r2SCAN predicts that Li₇Pt₂Ag₉Sn₆ [P3m1] has a cell volume (Z = 1) of 418.3 Å³.

PET-OMAD-S (machine-learned potential) predicts that trigonal BaSi2 [P-3m1] has a cell volume of 73.74 Å³ and a number of formula units Z of 1.

mBEEF gives TaPt₃ [Pm3̄m] a cell volume (Z = 1) of 60.24 Å³.

HISS predicts that YAg2Si2 [I4/mmm] has a cell volume of 183.5 Å³, a number of atoms in the cell of 10 and a volume per atom of 18.35 Å³.